- V5Ru6In (space group Immm): r²SCAN mean Bader effective charge Q_B of V 1.14 e, mean Bader effective charge Q_B of Ru -1.02 e, mean Bader effective charge Q_B of In 0.38 e
- Ba₄MnO₁₂Ta₃ (space group Im3̄m, No. 229): HSE calculated band gap in one spin channel 2.62 eV
- ordered Mg₄.₅Cd₀.₅Au₃ (space group P1, No. 1), intermediate pair: r²SCAN shortest Cd–Cd distance 3.413 angstrom
- AgSn (space group Cmmm, No. 65): r²SCAN (remark: doubtful) electronic DOS in a window of about ±0.2 eV centered on the Fermi energy 0.404 states/eV per atom
- Sc₅Se₂ (space group C2/c, No. 15): r²SCAN elastic constant C44 44.1 GPa, elastic constant C55 51.7 GPa, elastic constant C66 10.8 GPa, elastic constant C15 2.9 GPa, elastic constant C25 4.2 GPa, elastic constant C35 2.4 GPa
- Pb₃S₄SeSn₃Te (space group Cm, No. 8): GGA-PBEsol formation energy referenced to the P3m1 phases of Pb₃Sn₃S₄Se₂ and Pb₃Sn₃S₄Te₂ 4.293 meV/atom
- qtz-C₈H₄F₆N₄Zn: r²SCAN+rVV10 density-of-states mass of conduction electrons 7.8 m₀, conduction band effective density of states N_c at room temperature 5.5e+20 cm^-3, energy of the next conduction band above the lowest one 0.00 eV, hole effective mass 18 m₀, valence-band density-of-states effective mass 15 m₀, effective valence band density of states (300 K) 1.5e+21 cm^-3
- B₃Pd (space group P3̄m1, No. 164): r²SCAN net magnetic moment μ 0.00 Bohr magnetons per atom